{"compound": "monoclinic AuAlS2", "space_group": "P2/c", "method": "DFT (r2SCAN)", "hole effective mass at 5° from the c* axis [mₑ]": 0.19, "hole effective mass at 5° from the a axis [mₑ]": 0.70, "effective hole mass parallel to b [mₑ]": 1.0}
{"compound": "trigonal Ti3SeBr7", "space_group": "P3", "method": "r²SCAN+U+rVV10", "ab-plane hole mass [mₑ]": 5.8, "effective hole mass along the crystallographic c axis [mₑ]": 9.2}
{"compound": "monoclinic Tl2MnFeCl6", "space_group": "C2/m", "method": "r²SCAN+U+rVV10", "hole effective mass at 16° from the a* axis [mₑ]": 2.9, "effective hole mass parallel to b [mₑ]": 7.8, "effective hole mass along a direction tilted 16° from the c axis [mₑ]": 14}
{"compound": "hexagonal CmHBr2", "space_group": "P6_3/mmc", "method": "r²SCAN+rVV10", "ab-plane hole mass [mₑ]": 1.5, "effective hole mass along the crystallographic c axis [mₑ]": 1.2}